DFT results

| compound | space group | system | functional | remark | result |
|---|---|---|---|---|---|
| YScAl | Cmcm, orthorhombic | - | DFT (r2SCAN) | - | modulus of rigidity 40.7 GPa; elastic modulus 101 GPa; lateral contraction ratio ν 0.24; density 3.70 g/cc; hydrostatic bulk modulus 63.4 GPa; elastic anisotropy (universal index) 1.8 |
| La5Al2Sb | I4/mcm, tetragonal | - | DFT (r2SCAN) | - | principal component of the electric field gradient at the aluminum site -0.58 ×10²¹ V/m²; Al-site field-gradient asymmetry parameter 0.95; modulus of the aluminum nuclear quadrupole coupling e²Qq/h 2.05 MHz; highest nuclear quadrupole resonance frequency of aluminum 0.548 MHz; principal component of the electric field gradient at the antimony site -1.36 ×10²¹ V/m²; Sb-site field-gradient asymmetry parameter 0.00 |
| Sr3Mg4In2 | C2/m, monoclinic | - | DFT (r2SCAN) | - | spectral position of the reflectivity minimum 480 nm; reflectivity at the dip wavelength 46 % |
| LiBa2GaSe4 | P21/m, monoclinic | - | r²SCAN + spin-orbit coupling | - | r²SCAN bandgap including SOC 2.14 eV |
| MnGaCr4S8 | F-43m, cubic | - | DFT (r2SCAN) | - | average on-site force constant of Mn 123 N/m; average on-site force constant of Ga 134 N/m; average on-site force constant of Cr 178 N/m; average on-site force constant of S 142 N/m |
| Bi2NiRuO6 | P21/c, monoclinic | - | r²SCAN+U | - | modulus of the nickel nuclear quadrupole coupling e²Qq/h 12.7 MHz; highest nuclear quadrupole resonance frequency of nickel 6.41 MHz; principal component of the electric field gradient at the ruthenium site 8.65 ×10²¹ V/m²; Ru-site field-gradient asymmetry parameter 0.25; modulus of the ruthenium nuclear quadrupole coupling e²Qq/h 96.2 MHz; highest nuclear quadrupole resonance frequency of ruthenium 28.5 MHz |
| Cu2HgSnTe1.5S2.5 | I-42m, tetragonal | random substitutional alloy | hybrid DFT (HSE06) | - | computed band gap 0.5 eV |
| Ti3Mo2Si3 | Amm2, orthorhombic | neutral Si vacancy (V(Si)) (site 3 of 4), calculated in a cell of 32 atoms | DFT (r2SCAN) | - | mean radial shift ⟨Δr⟩ of the defect's first neighbours (negative if inward) -0.008 Å; maximum host-atom displacement Δr_max 0.282 Å |
| Sr2CrRuO6 | C2/m, monoclinic | - | r²SCAN+U | - | pressure coefficient of the band gap dE_g/dP -13.5 meV/GPa; computed derivative of the band gap with respect to ln V 2.43 eV; computed rate of change of the minimum vertical gap with the natural logarithm of volume 1.01 eV; log-log slope of magnetic moment versus volume 0.50; hydrostatic bulk modulus 179 GPa |
| Mo2Cr3B4 | P21/c | - | DFT (r2SCAN) | - | resistivity × MFP, worst axis 22.5 ×10⁻¹⁶ Ω m² |
| melt-quenched amorphous Se65Si35 | - | - | r²SCAN+rVV10 | a learned potential made the glass | density 3.27 g/cc |
| P63/mmc Ti(0001) on P42/nmc HfO2(001) | - | - | r²SCAN+rVV10 with HSE06 band edges | this method failed a lab check: a barrier's change between two metals on one substrate | Schottky barrier height for electrons 1.06 eV; Schottky barrier height for holes 5.25 eV |